crystal & space group & system & method & remark & result \\
\hline
MgHf6N8 & Fm-3m, #225 & - & r2SCAN meta-GGA & - & E_form -1.81 eV per atom \\
Li4Cu3Mn3Sb2O16 & Cm, #8 & - & r2SCAN meta-GGA & the magnetic order is undecided & site magnetic moment (max.) 2.52 μB; net magnetization 0.00 T; energy gain of the FM state over the most stable alternative spin configuration -20 meV per magnetic atom \\
Ba3Co(CN)3 (11-20) surface & P6_3/m, #176 & N termination above Ba, CN and Ba & r2SCAN meta-GGA & - & specific surface energy 0.57 J/m² \\
amorphous La63Nb37 oxide & - & - & r2SCAN+rVV10 & a learned potential made the glass; this method failed its lab check; its conductivities tend to be low & κ_AF at 100 K 0.388 W/mK; κ_AF at 150 K 0.513 W/mK; κ_AF at 200 K 0.601 W/mK; κ_AF at 250 K 0.663 W/mK; κ_AF at 400 K 0.760 W/mK; κ_AF at 500 K 0.790 W/mK \\
MoO(SO4) & P-1, #2 & - & r2SCAN+U & - & shear modulus G 48.2 GPa; Young's modulus E 116 GPa; negative ratio of transverse to axial strain 0.21; theoretical density 3.93 g/cm^3; bulk modulus (K) 45.3 GPa; Ranganathan–Ostoja-Starzewski anisotropy index 4.3 \\
LaMn3Ti4O12 & Im-3, #204 & - & r2SCAN+U & - & shear modulus G 103 GPa; Young's modulus E 265 GPa; negative ratio of transverse to axial strain 0.29; theoretical density 5.22 g/cm^3; bulk modulus (K) 208 GPa; Ranganathan–Ostoja-Starzewski anisotropy index 0.06 \\
I4/mmm NbPd3(001) on P-4m2 Si3Ge(110) [diamond structure (100)] & - & - & r2SCAN+rVV10 & - & minimum interfacial distance 2.38 angstrom; interface dipole potential -0.115 eV \\
MgY2Ag & P4/mmm, #123 & - & DFT (PBEsol) & - & E_form -0.22 eV per atom \\